Calculations on ScCrO$_2$(OH)$_2$ (Fdd2) with r2SCAN meta-GGA yield a unit-cell volume of 546.6 Å³ and a number of atoms in the cell of 64.

With r2SCAN+U, we obtain for potassium metavanadate (Cmcm) a unit-cell volume (20 atoms) of 351.6 Å³ and a volume per atom of 17.58 Å³.

With HSEsol, we obtain for NaYSiS$_4$ (Ama2) a unit-cell volume (28 atoms) of 586.9 Å³ and a volume per atom of 20.96 Å³.

Calculations on Ca2AgGaF8 (Cmmm) with r2SCAN meta-GGA yield a unit-cell volume of 351.4 Å³ and a number of atoms in the cell of 24.